Simulation summary

With r2SCAN, we obtain for Au6 Mg3 Sr2 (R-3c) a reflectance (450 nm) of 64 %, a reflectance (550 nm) of 66 %, a reflectance (633 nm) of 66 % and a reflectance (650 nm) of 66 %.

With r2SCAN, we obtain for Ca4Pd3Au (P4/mmm) a field gradient Vzz (Ca) of -0.26 ×10²¹ V/m², a field gradient's asymmetry (Ca) of 0.80, a quadrupole coupling size (Ca) of 0.260 MHz and a highest NQR line (Ca) of 0.052 MHz.